Simulation summary

r2SCAN meta-GGA predicts that the point defect Va_Al^{0} in B2 ScAl (Pm-3m) (Al-rich) has an E_form of 1.41 eV.
r2SCAN meta-GGA gives the point defect Va_O^{0} in monoclinic LiSr3IrO6 (C2/c) (site 8f at 0.13 0.41 0.91, O-rich) an E_form of 3.79 eV.
r2SCAN meta-GGA gives a neutral Pt vacancy (12-fold site) in Pt5SnSb (P4/mmm) (28-atom cell, from the pure elements) an E_form of -0.03 eV.
HSE06 hybrid DFT predicts that the point defect Va_S^{0} (site 2 of 3) in monoclinic Ba2VS4 (P2_1/m) (28-atom cell, from the pure elements) (remark: doubtful: it includes the strain energy of another functional's geometry) has an E_form of 3.00 eV.
r²SCAN+D3(BJ) predicts that the point defect Ga_In^{0} (site 1 of 2) in monoclinic In2Ga4BP7 (Cm) (28-atom cell, from the pure elements) (remark: doubtful: it includes the strain energy of another functional's geometry) has an E_form of -0.38 eV.
r²SCAN+rVV10 predicts that a neutral In vacancy in Ba4In2Te2S5 (P4/mbm) (In-rich) has an E_form of 3.77 eV.
DFT-LDA gives the point defect Va_O^{0} (site 6 of 8) in monoclinic CdSn6ZnO8 (Pm) (32-atom cell, from the pure elements) (remark: doubtful: it includes the strain energy of another functional's geometry) an E_form of 2.83 eV.
r2SCAN meta-GGA gives the point defect Va_Bi^{0} in tetragonal β-Bi2O3 (Bi-rich) an E_form of 5.52 eV.
MS-B86bl gives the point defect Nb_Zn^{0} in hexagonal Nb4ZnC2P (P-6m2) (32-atom cell, from the pure elements) (remark: doubtful: it includes the strain energy of another functional's geometry) an E_form of 1.09 eV.
r2SCAN meta-GGA predicts that a neutral Al vacancy in Fe3Al13 (R3c) (site 18b at 0.03 0.18 0.33, Al-rich) has an E_form of 0.52 eV.
PET-MAD-S 1.6 (machine-learned potential) gives the point defect Va_Ta^{0} (site 2 of 4) in trigonal Ta4NbCN4 (P3m1) (40-atom cell, from the pure elements) an E_form of 2.82 eV.
DFT (PBEsol) gives the point defect Va_Al^{0} (site 3 of 6) in triclinic Al3As2Sb (P1) (24-atom cell, from the pure elements) (remark: doubtful) an E_form of 3.02 eV.
PET-OMat-S (machine-learned potential) gives a neutral N vacancy in Nb3SiN (Cmcm) (30-atom cell, from the pure elements) an E_form of 2.15 eV.
r2SCAN meta-GGA predicts that the point defect Va_Cl^{0} in monoclinic MgMnBi2S4Cl2 (C2/m) (30-atom cell, from the pure elements) (remark: not the ground state) has an E_form of 3.71 eV.
r2SCAN meta-GGA predicts that a neutral Y vacancy in Y5Si4 (Pnma) (site 4c at 0.14 0.25 0.01, Y-rich) has an E_form of 1.71 eV.
HSE06 hybrid DFT gives the point defect Va_W^{0} (next to 4 Nb and 4 W) in cubic NbW3 (Fm-3m) (32-atom cell, W-rich) (remark: doubtful: it includes the strain energy of another functional's geometry) an E_form of 4.19 eV.
PET-OMAD-S (machine-learned potential) gives the point defect Va_Se^{0} (site 1 of 2) in monoclinic Cd8S3Se3Te2 (Pm) (32-atom cell, from the pure elements) an E_form of 2.58 eV.
WC gives the point defect Va_Cl^{0} in tetragonal Li2ClBr (P-4m2) (32-atom cell, from the pure elements) (remark: doubtful: it includes the strain energy of another functional's geometry) an E_form of 4.58 eV.
optB88-vdW predicts that the point defect B_i^{0} in cubic RhPd7 (Fm-3m) (32-atom cell, Rh-rich) (remark: doubtful: it includes the strain energy of another functional's geometry) has an E_form of -0.40 eV.
r2SCAN meta-GGA predicts that the point defect Va_Zr^{0} (12-fold site) in orthorhombic Zr3Co4Ge2Si2 (Immm) (33-atom cell, from the pure elements) has an E_form of 4.50 eV.
DFT (PBEsol) predicts that the point defect H_i^{0} in hexagonal Zr4SnC2Sb (P-6m2) (32-atom cell, from the pure elements) has an E_form of 0.22 eV.
DFT-LDA predicts that the point defect Va_Al^{0} (10-fold site) in hexagonal YAg6Al4 (P-6m2) (33-atom cell, from the pure elements) (remark: doubtful: it includes the strain energy of another functional's geometry) has an E_form of 1.72 eV.
HSE06 hybrid DFT predicts that a neutral Pd interstitial in PtPd3In4 (R3) (32-atom cell, from the pure elements) (remark: doubtful: it includes the strain energy of another functional's geometry) has an E_form of 1.96 eV.
r²SCAN+SOC predicts that the point defect Va_As^{0} in trigonal CaLaPd2As2 (P-3m1) (24-atom cell, from the pure elements) has an E_form of 3.26 eV.
SevenNet-l3i5 (machine-learned potential) predicts that a neutral Cu interstitial in KTlCl2 (P4/mmm) (32-atom cell, from the pure elements) has an E_form of 1.06 eV.
DFT (PBEsol) gives the point defect Pt_As^{0} in tetragonal Pt5GaAs (P4/mmm) (28-atom cell, from the pure elements) an E_form of 2.07 eV.
PET-OMat-S (machine-learned potential) predicts that the point defect Va_La^{0} (next to 1 Ni and 6 Pt) in orthorhombic La4Pt3Ni (Pmm2) (32-atom cell, from the pure elements) has an E_form of 2.71 eV.
HSE06 hybrid DFT predicts that a neutral Sb interstitial in CaSb3 (C2/m) (32-atom cell, Sb-rich) (remark: doubtful: it includes the strain energy of another functional's geometry) has an E_form of 1.62 eV.
DFT (PBEsol) gives the point defect Va_Pd^{0} (site 2 of 4) in tetragonal Mn2Pd9Al (P4/mmm) (48-atom cell, from the pure elements) an E_form of 1.80 eV.
r2SCAN meta-GGA gives the point defect Va_Sn^{0} in monoclinic Ba2AlSn2 (C2/m) (site 4i at 0.35 0 0.36, Sn-rich) an E_form of 1.41 eV.
HSE06 hybrid DFT gives the point defect Ar_i^{0} in tetragonal Sc2FeAl4Si2 (I4/mmm) (36-atom cell, from the pure elements) (remark: doubtful: it includes the strain energy of another functional's geometry) an E_form of 6.72 eV.
DFT-LDA predicts that a neutral Ga-on-Pd antisite in PdGa5 (I4/mcm) (24-atom cell, Pd-rich) (remark: doubtful: it includes the strain energy of another functional's geometry) has an E_form of 2.51 eV.